Simulation summary

Crystal, Space group, System, Theory, Remark, Result
H-phase Ti2AlN(0001)/trigonal HfS2(0001) interface, -, -, r²SCAN+rVV10, this method failed a lab check: work of separation, work of separation W_sep 2.36 J/m2
Ca2MgAl, P4/mmm, -, DFT-r2SCAN, -, volume per atom 28.2 Å^3/atom
CaHg2O2, "R-3m, rhombohedral", -, DFT-r2SCAN, -, volume per atom 19.6 Å^3/atom
beta-Ga2O3, C2/m, F on O's site next to In on Ga's site, DFT-r2SCAN, -, association energy (positive = bound) for F_O (q = +1) + In_Ga (q = 0) -> (F_O-In_Ga) (q = +1) 0.01 eV
CaMg3O4, "Cmmm, orthorhombic", -, DFT-r2SCAN, -, bulk modulus K 149 GPa
cubic In2O3, -, Zr on the In site complexed with an In monovacancy (ZrIn–VIn), DFT-HSE06, -, association energy (positive = bound) for Zr_In (q = +1) + V_In (q = -3) -> (Zr_In-V_In) (q = -2) 1.53 eV
FHOZn, "Pnma, orthorhombic", -, DFT-HSE06, -, formation enthalpy -1.73 eV per atom
Cu2F5, "C2/c, monoclinic", -, DFT-r2SCAN, -, net magnetic moment μ 0.00 μB per atom